* SnGe2Te2Se in Cmc21: r2SCAN+rVV10 layer ionisation energy 5.17 eV, layer electron affinity 3.50 eV, layer thickness between outermost nuclei 2.13 Å, layer spacing in the crystal 5.67 Å, shortest contact between layers 3.74 Å